compound & symmetry & system & theory & result \\
\hline
CaPd$_2$Ga$_2$ intermetallic & I4/mmm & - & r2SCAN meta-GGA & energy above hull 19 meV/atom; cohesive energy 3.95 eV/atom; states at Fermi level 0.44 per eV per atom; unenhanced Sommerfeld coefficient 5.15 mJ/(mol K²); density 6.98 g/cm³ \\
CaRhBi$_2$ intermetallic & P4/nmm & - & PBEsol+DMFT & electronic heat capacity coefficient γ 7.716 mJ/(mol K²) \\
Cu$_2$C$_2$N$_3$H$_2$Br$_2$ & C2/c & - & r2SCAN meta-GGA & isochoric heat capacity (50 K) 59 J/(mol K); isochoric heat capacity (100 K) 102 J/(mol K); isochoric heat capacity (200 K) 138 J/(mol K); isochoric heat capacity (298 K) 161 J/(mol K); isochoric heat capacity (600 K) 211 J/(mol K); isochoric heat capacity (1000 K) 240 J/(mol K) \\
Mg$_2$VPt$_9$ intermetallic & P4/mmm & - & r2SCAN meta-GGA & energy above hull 0.0 meV/atom; cohesive energy 5.55 eV/atom; states at Fermi level 0.84 per eV per atom; unenhanced Sommerfeld coefficient 23.9 mJ/(mol K²); density 17.15 g/cm³; formation energy with spin-orbit coupling -0.594 eV/atom \\
potassium hexafluororhodate(IV) (K2RhF6) & P-3m1 & - & r2SCAN meta-GGA & isochoric heat capacity (50 K) 59.4 J/(mol K); isochoric heat capacity (100 K) 116.1 J/(mol K); isochoric heat capacity (200 K) 171.9 J/(mol K); isochoric heat capacity (298 K) 194.4 J/(mol K); isochoric heat capacity (600 K) 216.0 J/(mol K); isochoric heat capacity (1000 K) 221.4 J/(mol K) \\
corundum-type Ta$_2$Mg$_4$O$_9$ & - & element: Mg & r2SCAN, harmonic & ratio of the lowest phonon gap's upper edge to its lower (1 if there is no gap) by r2SCAN 1.22; zero-point energy by r2SCAN 72.7 meV per atom; vibrational entropy at 298 K by r2SCAN 246 J/(mol K); mean frequency of Mg's vibrations by r2SCAN 322 cm⁻¹; mean force constant of Mg by r2SCAN 163 N/m; root-mean-square displacement of Mg along one axis at 0 K by r2SCAN 0.0495 Å \\
Ti8NiBi2 & C2/m & - & r2SCAN meta-GGA & energy above hull 80 meV/atom; cohesive energy 4.38 eV/atom; states at Fermi level 0.79 per eV per atom; unenhanced Sommerfeld coefficient 20.5 mJ/(mol K²); density 7.33 g/cm³; formation energy with spin-orbit coupling -0.114 eV/atom \\
Pt$_2$NiAl$_3$ intermetallic & I-42d & - & PBEsol+DMFT & electronic heat capacity coefficient γ 9.126 mJ/(mol K²) \\
MnPd3 & I4/mmm & - & r2SCAN meta-GGA & energy above hull 15 meV/atom; cohesive energy 4.23 eV/atom; states at Fermi level 0.65 per eV per atom; unenhanced Sommerfeld coefficient 6.08 mJ/(mol K²); density 10.41 g/cm³ \\
Ti$_3$Ir$_2$Zn$_3$ intermetallic & P-62m & - & PBEsol+DMFT & electronic heat capacity coefficient γ 11.872 mJ/(mol K²) \\
V6TeSe & P3 & - & PBEsol+DMFT & electronic heat capacity coefficient γ 16.112 mJ/(mol K²) \\
Ti$_2$GeO & R3m & - & PBEsol+DMFT & electronic heat capacity coefficient γ 9.500 mJ/(mol K²) \\
rhodium dioxide (RhO2) & R-3m & using the CoO$_2$ cell parameters & PBEsol+DMFT & electronic heat capacity coefficient γ 13.560 mJ/(mol K²) \\
ZrTa$_2$ intermetallic & I4/mmm & - & r2SCAN, harmonic & ratio of the lowest phonon gap's upper edge to its lower (1 if there is no gap) by r2SCAN 1; zero-point energy by r2SCAN 21.4 meV per atom; vibrational entropy at 298 K by r2SCAN 123.3 J/(mol K) \\
Ti$_6$RhTe$_2$ (titanium rhodium telluride) & P-62m & - & r2SCAN meta-GGA & energy above hull 75 meV/atom; cohesive energy 4.77 eV/atom; states at Fermi level 0.80 per eV per atom; unenhanced Sommerfeld coefficient 16.92 mJ/(mol K²); density 6.68 g/cm³; formation energy with spin-orbit coupling -0.535 eV/atom \\
Ti$_5$MoN$_6$ (titanium molybdenum nitride) & P-62m & using the W$_5$MoN$_6$ cell parameters & PBEsol+DMFT & electronic heat capacity coefficient γ 38.80 mJ/(mol K²) \\